ScGeTe (space group I4/mmm) by r2SCAN+rVV10, with faces that PET-OMat relaxed and DFT didn't => formation energy of a 5 nm nanoparticle (slabs relaxed with an MLIP only) -0.800 eV atom⁻¹